Computed values

Sc4PdCu2Al [R-3m] by r2SCAN meta-GGA -> perceptual lightness L* 73, a* 1, b* value 3, chroma in the CIE L*a*b* colour space 3
Ca2Pd6Sn [C2/m] by r2SCAN meta-GGA -> Ca 3d projected DOS at the Fermi level (states/eV per Ca atom) 0.14, Pd 4d projected DOS at the Fermi level (states/eV per Pd atom) 0.17, Sn 5s projected DOS at the Fermi level (states/eV per Sn atom) 0.043, Sn 5p projected DOS at the Fermi level (states/eV per Sn atom) 0.35
K3Al2Bi3 [Cmcm] by r2SCAN+rVV10 -> number of 3p electrons per potassium atom in filled states 6.0, centroid of the occupied K 3p PDOS (E_VBM = 0) -14.96 eV, number of 3p electrons per aluminum atom in filled states 1.9, number of 6s electrons per bismuth atom in filled states 1.7, centroid of the occupied Bi 6s PDOS (E_VBM = 0) -10.50 eV, number of 6p electrons per bismuth atom in filled states 4.0
Cu5MnF12 [C2/m] by r2SCAN+U shifted to the HSE06 gap -> refractive index n for 589 nm light polarised at 10° to the c axis 1.94, refractive index nb at 589 nm 1.95, n(589 nm) at 15° from the a axis 2.07
PdS [P42/mmc] by r2SCAN meta-GGA -> bulk elastic modulus 111 GPa
SrLaY2Ru [P4/mmm] by r2SCAN meta-GGA -> number of 5d electrons per lanthanum atom in filled states 2.4, normalized first moment of the occupied La 5d projected density of states about EF -1.56 eV, number of 4f electrons per lanthanum atom in filled states 0.2, normalized first moment of the occupied La 4f projected density of states about EF -1.41 eV, number of 4d electrons per yttrium atom in filled states 1.9, normalized first moment of the occupied Y 4d projected density of states about EF -1.51 eV
Mg6PdPt5 [Cmmm] by r2SCAN meta-GGA -> density of states at the Fermi level 0.20 per eV per atom
SrEuMgWO6 [F-43m] by r2SCAN meta-GGA -> V/N 12.3 Å³/atom